Computed values

Ba2TbWO6 (space group C2/m, #12); r2SCAN+U; effective mass of electrons along the ab-plane normal 0.55 m0; electron effective mass m_e* along the b direction 0.56 m0
SrMg2FeH8 (space group P-3m1, #164); DFT-r2SCAN; electron eff. mass (ab plane) 0.86 m0; electron effective mass along c 0.70 m0
MgNiSnO(PO4)2 (space group Pnma, #62); r2SCAN+U; electron effective mass m_e* along the b direction 0.43 m0; effective electron mass in the a direction 0.56 m0; electron effective mass along c 0.61 m0
MgSO3·6H2O (space group R3, #146); r2SCAN+rVV10; electron eff. mass (ab plane) 0.81 m0; electron effective mass along c 1.2 m0
aeschynite-type YCrWO6; r2SCAN+U; electron effective mass along c 0.69 m0; effective electron mass in the a direction 3.1 m0; electron effective mass m_e* along the b direction 6.8 m0
SrMnF6 (space group P-31c, #163); r2SCAN+U; electron eff. mass (ab plane) 26 m0
Eu2IBr3 (space group P63mc, #186); r2SCAN+rVV10; electron eff. mass (ab plane) 0.56 m0; electron effective mass along c 1.6 m0
MoSeCl3 (space group C2/c, #15); r2SCAN+U+rVV10; electron effective mass m_e* along the b direction 29 m0
Pr2Ge2O7 (space group P1); DFT-r2SCAN; conduction-band effective mass 13° off the ac-plane normal 0.41 m0; electron m* at 4° relative to the c axis 0.45 m0; m_e* at 12° from a 0.53 m0
BrF3 (space group Cmc21, #36); r2SCAN+rVV10; electron effective mass along c 1.5 m0; electron effective mass m_e* along the b direction 2.4 m0; effective electron mass in the a direction 4.3 m0
GaOF (space group P21/c); DFT-r2SCAN; electron effective mass at 2° from [101] 0.34 m0; electron mass transverse to that direction 0.37 m0
CsLiBaP2O7 (space group P21/c); DFT-r2SCAN; electron effective mass m_e* along the b direction 0.49 m0; electron effective mass at 6° from [10−1] 0.52 m0; effective electron mass at 22° to the a* axis 0.55 m0
Ba16Re6O37 (space group C2/m, #12); DFT-r2SCAN; electron effective mass m_e* along the b direction 0.69 m0; effective electron mass in the a direction 1.2 m0
cobalt hureaulite (Co5(HPO4)2(PO4)2·4H2O); r2SCAN+U; electron effective mass along c 24 m0
CsCaTiCl6 (space group C2, #5); r2SCAN+U+rVV10; effective electron mass at 6° to the a* axis 16 m0; electron effective mass m_e* along the b direction 41 m0; electron m* at 6° relative to the c axis 42 m0
AgBiO2 (space group P63/mmc, #194); DFT-r2SCAN; electron eff. mass (ab plane) 0.39 m0; electron effective mass along c 0.74 m0
Cs3KOBr2 (space group Immm, #71); r2SCAN+rVV10; effective electron mass in the a direction 0.39 m0; electron effective mass m_e* along the b direction 0.39 m0; electron effective mass along c 0.48 m0
HgZn(SCN)4 (space group I-4, #82); DFT-r2SCAN; electron eff. mass (ab plane) 2.6 m0; electron effective mass along c 2.9 m0
C7H10CoN2O11 (space group P-1, #2); r2SCAN+U+rVV10; conduction-band effective mass 14° off the ac-plane normal 16 m0; effective electron mass at 18° to the a* axis 29 m0
Nd2O2(CO3) (space group Cmcm, #63); DFT-r2SCAN; effective electron mass in the a direction 0.74 m0; electron effective mass m_e* along the b direction 0.79 m0; electron effective mass along c 2.6 m0
ScIn4Cl7 (space group C2/m, #12); r2SCAN+rVV10; electron effective mass m_e* along the b direction 1.1 m0; electron effective mass along c 14 m0
CsNa2Bi (space group P-3m1, #164); r2SCAN+rVV10; electron eff. mass (ab plane) 0.099 m0; electron effective mass along c 0.17 m0
Bi2CuSbO6 (space group P21/c, #14); DFT-r2SCAN; electron effective mass at 5° from [10−1] 0.61 m0; electron effective mass m_e* along the b direction 1.1 m0; electron effective mass at 24° from [101] 1.2 m0
C6H12O4 (space group P2/c); r2SCAN+rVV10; m_e* at 2° from a 12 m0; electron effective mass m_e* along the b direction 12 m0
SmSF (space group P4/nmm); DFT-r2SCAN; electron eff. mass (ab plane) 0.31 m0; electron effective mass along c 0.93 m0
VO(AsO4) (space group Pnma); DFT-r2SCAN; electron effective mass along c 5.1 m0; electron effective mass m_e* along the b direction 6.0 m0; effective electron mass in the a direction 7.3 m0
Ca5Ti2N6 (space group P-1, #2); DFT-r2SCAN; conduction-band effective mass at 23° from the normal to the (001) plane 0.57 m0; electron effective mass at 16° from [1−10] 1.0 m0; electron effective mass at 23° from [110] 1.1 m0
KNaIn2Br8 (space group I-4m2); r2SCAN+rVV10; electron eff. mass (ab plane) 0.52 m0; electron effective mass along c 0.30 m0
MnPdO4 (space group C2/m, #12); r2SCAN+U+rVV10; electron effective mass m_e* along the b direction 0.83 m0; conduction-band effective mass at 15° from the normal to the (001) plane 0.87 m0; m_e* at 15° from a 2.2 m0
ZrP2Se6 (space group R3); r2SCAN+rVV10; electron eff. mass (ab plane) 1.5 m0; electron effective mass along c 2.6 m0
BaBiAuSe3 (space group P21/m, #11); r2SCAN+rVV10; electron effective mass m_e* along the b direction 0.29 m0; m_e* at 3° from a 0.31 m0; conduction-band effective mass at 3° from the normal to the (001) plane 1.1 m0
K2Y2TiS6 (space group C2/m, #12); r2SCAN+rVV10; electron effective mass m_e* along the b direction 1.5 m0; m_e* at 6° from a 1.9 m0; conduction-band effective mass at 6° from the normal to the (001) plane 6.4 m0